DFT results

Task: estimate the r²SCAN result for orthorhombic ordered In0.75Al0.25N (No. 31).
Answer: density 6.30 g/cm^3, energy relative to competing phases 16 meV atom⁻¹ and cohesive energy per atom 4.21 eV per atom

Task: estimate the r²SCAN result for LiMgPdSn-type MnFeCoGe.
Answer: density 8.82 g/cm^3, energy relative to competing phases 128 meV atom⁻¹, cohesive energy per atom 4.20 eV per atom and density of states at the Fermi energy 0.48 per eV per atom

Q: What does r2SCAN+rVV10 give for orthorhombic Cs3NbO4 (No. 44)?
A: The density is 4.60 g/cm^3, the energy relative to competing phases is 36 meV atom⁻¹ and the cohesive energy per atom is 4.95 eV per atom.

Q: What does r2SCAN+U give for triclinic CuMn2F6 (No. 2)?
A: The density is 4.23 g/cm^3 and the energy relative to competing phases is 0 meV atom⁻¹.

Task: estimate the r²SCAN result for W9B4P4 (P-4m2) (no spin).
Answer: density 14.11 g/cm^3, cohesive energy per atom 6.75 eV per atom and density of states at the Fermi energy 0.37 per eV per atom

Task: estimate the r2SCAN+rVV10 result for Cs2K7O3I3 (P4/mmm).
Answer: density 3.40 g/cm^3, energy relative to competing phases 36 meV atom⁻¹ and cohesive energy per atom 2.81 eV per atom

Q: What does GGA-PBE give for Li5Co2Cr3O10 (P-1)?
A: The density is 4.53 g/cm^3, the energy relative to competing phases is 33 meV atom⁻¹ and the cohesive energy per atom is 4.91 eV per atom.

Q: What does r²SCAN give for cubic Hg2S (No. 224)?
A: The density is 6.456 g/cm^3, the mean NN distance is 2.625 Å, the lattice parameter a is 6.063 Å and the Hg-site bond length averaged over the 2 nearest neighbours is 2.625 Å.

Task: estimate the r²SCAN result for IrPS (Pmn21).
Answer: density 9.04 g/cm^3, energy relative to competing phases 36 meV atom⁻¹ and cohesive energy per atom 5.34 eV per atom
Measurements on IrPS (pyrite type) find a density of 9.4 g/cm³ (298 K, X-ray density).

Q: What does r²SCAN give for CsBe2(BO3)F2 (R32)?
A: The density is 3.36 g/cm^3, the energy relative to competing phases is -27 meV atom⁻¹ and the cohesive energy per atom is 5.79 eV per atom.

Q: What does r²SCAN give for rhombohedral KCd4Bi3 (No. 166)?
A: The density is 6.98 g/cm^3, the cohesive energy per atom is 1.66 eV per atom and the density of states at the Fermi energy is 0.106 per eV per atom.

Q: What does r²SCAN give for trigonal Lu2PH3 (No. 164)?
A: The density is 8.79 g/cm^3, the energy relative to competing phases is 35 meV atom⁻¹ and the cohesive energy per atom is 4.20 eV per atom.

Q: What does r²SCAN give for antiperovskite Rb3AuO?
A: The density is 4.67 g/cm^3, the energy relative to competing phases is 20 meV atom⁻¹ and the cohesive energy per atom is 2.45 eV per atom.

Task: estimate the GGA-PBE result for Eu9O6N2Cl2 (R-3m).
Answer: density 7.36 g/cm^3, energy relative to competing phases 20 meV atom⁻¹, cohesive energy per atom 4.95 eV per atom and density of states at the Fermi energy 1.07 per eV per atom

Q: What does r2SCAN+U give for monoclinic Mn2O3 (No. 15)?
A: The density is 5.05 g/cm^3 and the energy relative to competing phases is 35 meV atom⁻¹.
Experimentally, Mn2O3 (phase not stated) has a density of 4.8 g/cm³.

Q: What does rev-vdW-DF2 give for tetragonal ThGeSe (No. 139)?
A: The density is 8.84 g/cm^3, the energy relative to competing phases is -103 meV atom⁻¹ and the density of states at the Fermi energy is 0.22 per eV per atom.
As measured, ThGeSe (P4/nmm) has a density of 8.91 g/cm³ (from X-ray cell).